r2SCAN meta-GGA run on BaP3 (space group #12), 600 K finished: lattice thermal conductivity = 1.5 W/(m K), isotopically pure lattice thermal conductivity = 1.5 W/(m K), lattice thermal conductivity in 100 nm grains = 1.2 W/(m K), lattice thermal diffusivity = 0.91 mm²/s, isochoric heat capacity = 1.63 MJ/(m³ K), heat capacity weighted anharmonic linewidth percent of frequency = 3.5
r2SCAN+U run on gillespite II (BaFeSi4O10) finished: rms displacement along one axis at 298 K (Ba) = 0.114 Å, rms displacement along one axis at 298 K (Fe) = 0.090 Å, rms displacement along one axis at 298 K (Si) = 0.080 Å, rms displacement along one axis at 298 K (O) = 0.121 Å
r2SCAN+U run on SrLaMnFeO6 (space group #8) finished: electron mass (along b) = 0.91 m_e, electron mass (at 4° from c) = 1.0 m_e, electron mass (at 4° from the normal to the bc plane) = 1.2 m_e
r2SCAN meta-GGA run on CaMg5Sn6 (space group #12) finished: field gradient Vzz (Ca) = -1.09 ×10²¹ V/m², field gradient's asymmetry (Ca) = 0.13, quadrupole coupling size (Ca) = 1.07 MHz, highest NQR line (Ca) = 0.230 MHz
r2SCAN+rVV10 with HSE06 band edges run on palladium thiophosphate (space group #164), H_i defect, growth conditions giving the lowest defect formation energy (remark: further charges may be stable) finished: formation energy with Fermi level at valence band top (charge +1) = -0.08 eV, formation energy with Fermi level at valence band top (charge 0) = 1.79 eV, formation energy with Fermi level at valence band top (charge -1) = 3.50 eV
HSE06 hybrid DFT run on Ba4GaIr2O10 (space group #36) finished: calculated least direct gap = 1.26 eV
PET-OMat-S (machine-learned potential) run on CaPtPdGa2 (space group #129), neutral Ga_Ca defect, pure-element reservoirs, 30-atom supercell (remark: doubtful: it relaxed to a cell whose proportions differ from the given one's by over 8%) finished: formation energy = 2.59 eV
r2SCAN+rVV10 run on PdAu2Bi2Sb2 (space group #12) finished: colour CIELAB (L*) = 84, colour CIELAB (a*) = 0.00, colour CIELAB (b*) = 1, colour CIELAB (C*) = 1
r2SCAN meta-GGA run on TiCrGaC (space group P-3m1) finished: magnetic moment = 0.00 μB/atom
r2SCAN meta-GGA run on ordered MnAs0.5P0.5 (space group #59) finished: magnetic moment = 0.00 μB/atom
r2SCAN+U run on LiWMoO3(PO4)2 (space group Cm) finished: distance to the next valence band of its spin = 0.92 eV
r2SCAN meta-GGA run on Co2NiInN (space group #123) finished: unscreened plasma energy of free electrons = 2.62 eV, least unscreened plasma energy over polarisations = 2.50 eV, lowest plasmon = 15.03 eV, sunlight absorbed by an opaque piece = 54 %, daylight through a 10 nm film = 31 %, width of hyperbolic range = 0.00 eV
HSE06 with spin–orbit coupling run on Zn2Ge2As3P (space group #5), mobile holes (h⁺) finished: Seebeck coefficient at 300 K (doping 1e+18 per cm³) = 410 μV/K, Seebeck coefficient at 300 K (doping 1e+19 per cm³) = 235 μV/K, Seebeck coefficient at 300 K (doping 1e+20 per cm³) = 104 μV/K, Seebeck coefficient at 300 K (doping 1e+21 per cm³) = 38 μV/K
HSE06 with spin–orbit coupling run on magnesium pyrosulfate (space group #2), conduction electrons finished: Seebeck coefficient at 900 K (doping 1e+18 per cm³) = -571 μV/K, Seebeck coefficient at 900 K (doping 1e+19 per cm³) = -374 μV/K, Seebeck coefficient at 900 K (doping 1e+20 per cm³) = -187 μV/K
HSE06 hybrid DFT run on CaHf4Zn5 (101) surface (space group #123), 13.0 Å thick film (remark: doubtful: it includes the strain energy of another functional's geometry) finished: surface energy = 1.72 J/m2
GGA-PBEsol run on BaZrV2O8 (space group #164) finished: formation energy = -2.85 eV/atom
r2SCAN meta-GGA run on Ir5Si4 (001) surface (space group #2) finished: work function = 4.87 eV
r2SCAN with spin–orbit coupling run on YBiSn2O7 (space group #74), mobile holes (h⁺) finished: highest power factor over relaxation time (300 K) = 5.1 ×10¹⁰ W/(m K² s), highest power factor over relaxation time (600 K) = 16 ×10¹⁰ W/(m K² s), highest power factor over relaxation time (900 K) = 25 ×10¹⁰ W/(m K² s)
rVV10 run on LaFClI (space group #160), biaxially strained by -0.75% in the (0001) plane finished: lowest optical phonon at the zone centre (negative if imaginary) = 77.38 cm⁻¹
r2SCAN+rVV10 run on C6H8Cu2I2N2 (space group #2) finished: mean Bader basin volume (N) = 12.7 Å³, mean Bader basin volume (H) = 5.9 Å³, mean Bader basin volume (Cu) = 14.5 Å³, mean Bader basin volume (C) = 9.8 Å³, mean Bader basin volume (I) = 42.9 Å³
r2SCAN meta-GGA run on Mn3FeTe6 (space group R3) finished: plasma frequency = 2.26 eV, rms Fermi velocity = 3.67 ×10⁵ m/s, resistivity times mean free path = 38.6 ×10⁻¹⁶ Ω m², lowest plasma frequency = 1.93 eV, highest plasma frequency = 2.81 eV, resistivity times mean free path along best axis = 26.8 ×10⁻¹⁶ Ω m²
r2SCAN with spin–orbit coupling run on ordered Hf0.875Ti0.125O2 (space group #1), conduction electrons (remark: The electrons are so heavy that they may hop rather than move in bands, which the calculation assumes) finished: Seebeck coefficient at 600 K (doping 1e+18 per cm³) = -819 μV/K, Seebeck coefficient at 600 K (doping 1e+19 per cm³) = -620 μV/K, Seebeck coefficient at 600 K (doping 1e+20 per cm³) = -422 μV/K, Seebeck coefficient at 600 K (doping 1e+21 per cm³) = -221 μV/K
G0W0 with spin-orbit coupling run on Mg2CdSe3 (space group #9) finished: calculated band gap = 3.40 eV
r2SCAN+U run on PbVO(PO4) (space group #2) finished: electron mass (at 17° from the normal to the bc plane) = 4.0 m_e, electron mass (at 14° from [011]) = 9.0 m_e, electron mass (at 12° from [01−1]) = 37 m_e
r2SCAN meta-GGA run on CeCuGe2 (space group #63) (remark: One compound that might be among its lowest competing phases, Ce2CuGe6 (structure by analogy, space group Cmce, with 36 atoms in its primitive cell), went uncalculated, so the energy above the hull may be too low) finished: energy above hull = 0.0 meV/atom
HSE06 hybrid DFT run on Bi6FeP2O14F2 (space group C2/c) finished: calculated band gap = 2.01 eV
r2SCAN meta-GGA run on Nd2Co3Ge5 (space group #72) finished: states at the Fermi level per eV per atom of its element (Nd 5d) = 0.51, states at the Fermi level per eV per atom of its element (Co 3d) = 0.82, states at the Fermi level per eV per atom of its element (Ge 4s) = 0.027, states at the Fermi level per eV per atom of its element (Ge 4p) = 0.25
r2SCAN meta-GGA run on Nb4AlC2 (space group #63) finished: field gradient Vzz (Al) = -0.38 ×10²¹ V/m², field gradient's asymmetry (Al) = 0.27, quadrupole coupling size (Al) = 1.36 MHz, highest NQR line (Al) = 0.402 MHz, field gradient Vzz (C) = -0.62 ×10²¹ V/m², field gradient's asymmetry (C) = 0.11
r2SCAN meta-GGA run on Mn2Ru4GaGe (space group #166) finished: bulk modulus = 231 GPa
r2SCAN meta-GGA run on Ir2FeAl (space group #123) finished: interband ε2 (0.5 eV) = 27, interband ε2 (0.75 eV) = 20, interband ε2 (1 eV) = 30, interband ε2 (1.25 eV) = 35, interband ε2 (1.5 eV) = 28, interband ε2 (2 eV) = 30
DD-RSH-CAM with spin-orbit coupling run on ScRhO3 (space group #148) finished: calculated excess of the least direct gap over the band gap by DD-RSH-CAM = 0.19 eV
r2SCAN+rVV10 run on CuTe2I (space group #14) finished: energy above hull = 0.0 meV/atom, cohesive energy = 2.79 eV/atom, density = 5.90 g/cm³, formation energy with spin-orbit coupling = -0.134 eV/atom